Calculated properties

DFT (PBE) gives SrSc2Si2 (P4mm) a unit cell volume of 158.8 Å³ and a number of atoms in the cell of 5. DFT-LDA gives LiAlSe2 (Pna21) a unit cell volume of 357.2 Å³ and a number of atoms in the cell of 16. r2SCAN meta-GGA gives silver metagermanate (P212121, orthorhombic) a unit cell volume of 343.7 Å³, a number of atoms in the cell of 24 and a volume per atom of 14.32 Å³. r2SCAN meta-GGA gives Sc3PtAl3Sn2 (P-62m) a unit cell volume (9 atoms) of 176.1 Å³. HSEsol gives NaBeAs (sodium beryllium arsenide) (P-6m2, hexagonal) a unit cell volume (Z = 1) of 56.28 Å³ and a volume per atom of 18.76 Å³. DFT (PBEsol) gives MgTe (R3m) a unit cell volume (hexagonal axes) of 600.8 Å³ and a number of formula units Z of 9. r2SCAN meta-GGA gives Gd2MgPtO6 (P21/c) a unit cell volume of 235.2 Å³ and a number of atoms in the cell of 20. r2SCAN+rVV10 predicts that CsCrSnS4 (cesium chromium tin sulfide) (Pm, monoclinic) has a unit cell volume of 186.6 Å³ and a number of atoms in the cell of 7. r2SCAN+U gives CuCrO(PO4) (C2/c, monoclinic) a unit cell volume of 336.6 Å³ and a number of atoms in the cell of 32. r2SCAN meta-GGA gives Sc6Pd5Sb (scandium palladium antimonide) (Cmmm, orthorhombic) a unit cell volume of 449.3 Å³ and a number of atoms in the cell of 24. r2SCAN meta-GGA predicts that potassium fluoride (F-43m, cubic) has a unit cell volume of 202.6 Å³ and a number of formula units Z of 4. OFR2 gives intermetallic IrRh2Pt12 (I4/m, tetragonal) a unit cell volume (30 atoms) of 445.3 Å³ and a volume per atom of 14.84 Å³. r2SCAN+D3(BJ) predicts that TaSe2 (R-3m) has a unit cell volume (hexagonal axes, Z = 3) of 201.5 Å³ and a volume per atom of 22.39 Å³. DFT (PBE) gives TaCr5N6 (tantalum chromium nitride) (C2/m, monoclinic) a unit cell volume of 207.1 Å³ and a number of formula units Z of 2. DFT (PBEsol) gives La2InGa (Fm-3m) a unit cell volume of 442.9 Å³ and a number of atoms in the cell of 16. r2SCAN meta-GGA predicts that ordered ZnTe0.25S0.75 (P3m1, trigonal) has a unit cell volume of 173.7 Å³ and a number of atoms in the cell of 8. r2SCAN meta-GGA predicts that intermetallic Fe4Co3 (R-3m, rhombohedral) has a unit cell volume (hexagonal axes, Z = 3) of 239.2 Å³. r2SCAN meta-GGA gives barium monoferrite (BaFe2S4) (I4/m) a unit cell volume (Z = 2) of 321.3 Å³. PBEsol+D3(BJ) predicts that Ba2CuAg3O4 (barium copper silver oxide) (C2/m, monoclinic) has a unit cell volume of 338.9 Å³ and a number of atoms in the cell of 20. vdW-DF3-opt2 predicts that BaCu2Si (barium copper silicide) (Pmmn, orthorhombic) has a unit cell volume (Z = 2) of 166.0 Å³ and a volume per atom of 20.74 Å³. r2SCAN meta-GGA predicts that lead magnesium tungstate (R3, rhombohedral) has a unit cell volume (hexagonal axes) of 383.7 Å³ and a number of atoms in the cell of 30. DFT (PBEsol) gives Tl4C2Te5Se (C2) a unit cell volume of 690.4 Å³, a number of atoms in the cell of 24 and a volume per atom of 28.76 Å³. r2SCAN meta-GGA predicts that BeAl2SiP4 (I-42m, tetragonal) has a unit cell volume of 298.3 Å³, a number of atoms in the cell of 16 and a volume per atom of 18.64 Å³. vdW-DF gives intermetallic HfOsIrAl (F-43m, cubic) a unit cell volume of 258.6 Å³ and a number of atoms in the cell of 16. r2SCAN+rVV10 gives intermetallic Pt3In2Bi (Cmcm, orthorhombic) a unit cell volume of 499.0 Å³ and a number of formula units Z of 4. r2SCAN+D4 gives Sr2TeI2 (P-3m1, trigonal) a unit cell volume (5 atoms) of 214.0 Å³. r2SCAN+U gives Li2FeF4 (lithium iron fluoride) (P41, tetragonal) a unit cell volume (Z = 4) of 295.4 Å³. DFT (PBEsol) gives ScNiAl (P-62m) a unit cell volume (9 atoms) of 139.3 Å³ and a volume per atom of 15.48 Å³. DFT (PBEsol) predicts that WPdSi (tungsten palladium silicide) (F-43m, cubic) has a unit cell volume of 198.9 Å³, a number of atoms in the cell of 12 and a volume per atom of 16.57 Å³. r2SCAN+rVV10 gives antiperovskite Ca3PbO (Pm-3m) a unit cell volume of 111.8 Å³, a number of formula units Z of 1 and a volume per atom of 22.35 Å³. r2SCAN meta-GGA gives BaMgPF (P4/nmm) a unit cell volume (Z = 2) of 177.5 Å³ and a volume per atom of 22.19 Å³. MACE-MPA-0+D3(BJ) (machine-learned potential) gives ZrSiO4 (Pmc21) a unit cell volume of 211.6 Å³ and a number of atoms in the cell of 12.